First-principles data

Si2Se (Ama2), temperature: 300, grain: 20, mass of: Se, mass: 28.1 by Boltzmann equation in r2SCAN, with Se's mass set to 28.1 → orientation-averaged phonon thermal conductivity at 300 K from the Boltzmann transport equation using r²SCAN and a modified mass for one element 21.43 W m⁻¹ K⁻¹, lattice thermal conductivity along the most conductive direction at 300 K (BTE, r2SCAN, atomic mass of one element changed) 24.18 W m⁻¹ K⁻¹, κ_lat along the lowest-conductivity axis (T = 300 K, BTE, r²SCAN, mass of one atomic species changed) 19.03 W m⁻¹ K⁻¹, κ_lat anisotropy ratio (max/min) at 300 K from the r2SCAN phonon BTE with mass substitution on a single element 1.27, mean phonon thermal conductivity of the isotopically pure crystal at 300 K from the Boltzmann transport equation in r2SCAN, with the mass of one element altered 22.04 W m⁻¹ K⁻¹, mean phonon Γ/ω at 300 K (r2SCAN BTE, atomic mass of one species altered) 0.80 %